Simulation summary

We ran DFT (r2SCAN) on Mg2Ni3Ga in R-3m, No. 166 and found that its electron occupation of the 3d subshell per nickel atom is 9.0, its Ni 3d-band center vs. E_F (occupied states) is -1.72 eV, its electron occupation of the 4s subshell per gallium atom is 1.4, its Ga 4s-band center vs. E_F (occupied states) is -7.29 eV, its electron occupation of the 4p subshell per gallium atom is 3.0 and its Ga 4p-band center vs. E_F (occupied states) is -3.77 eV.
We ran the RPA on formation and cohesion (on r2SCAN's orbitals) on NiScF7 in P2_1, No. 4 and found that its RPA formation energy is -2.55 eV/atom and its RPA cohesive energy is 4.03 eV/atom.
When anatase titania is calculated with PBEsol+U, the computed band gap is 2.49 eV. In experiments on it, the band gap is 3.23 eV (anatase).
We ran DFT (LDA) on Ni6Au2SnPb11 in Pm, No. 6 and found that its computed band gap is 0.00 eV.
When ordered In0.5Ga1.5O3 in P-1, No. 2 is calculated with DFT (r2SCAN), the rms atomic displacement of indium per Cartesian direction at 0 K is 0.033 Å, the rms atomic displacement of gallium per Cartesian direction at 0 K is 0.036 Å and the rms atomic displacement of oxygen per Cartesian direction at 0 K is 0.053 Å.
When Sc3CoIn in P6_3/mmc, No. 194 is calculated with MS2, the density of states N(E) averaged over approximately E_F ± 0.2 eV is 0.908 states/eV per atom.
When Cu2CdGeS2Te2 in Fmm2 is calculated with SevenNet-l3i5 (machine-learned potential) (remark: without LO-TO splitting), the maximum zone-center phonon frequency (no LO-TO splitting) is 284 cm-1.
When Mg vacancy migration in magnesium tetraboride in Pnma, No. 62 (path: the easiest) is calculated with HSE06 on a learned potential's paths, the diffusion barrier is 0.55 eV.
When Hg3USe2Cl6 in C2/m is calculated with r2SCAN+rVV10 shifted to the HSE06 gap, the computed energy difference ΔE (absorption onset minus band gap) is 0.65 eV, the direct absorption edge (α = 10 μm⁻¹) is 4.36 eV, the coefficient of direct absorption for 589 nm light is 0.00 per μm and the ideal solar cell efficiency η (thickness L = 0.5 μm, direct absorption) is 4.5 %.
When Ba2Au3Si in Pmm2 is calculated with DFT (r2SCAN), the rigidity modulus is 20.4 GPa, the elastic modulus (E) is 54.2 GPa, the negative ratio of transverse to axial strain is 0.33, the mass per unit volume is 8.87 g/cm3, the bulk modulus is 51.1 GPa and the universal elastic anisotropy index is 0.46.
We ran r2SCAN with spin–orbit coupling on MgMn2Au4Al in P4/mmm, No. 123 and found that its MCA constant is -2.75 MJ/m³.
We ran r2SCAN+rVV10 on AuPCl4 in P2_1/c, No. 14 and found that its cell volume per atom is 25.9 Å3/atom.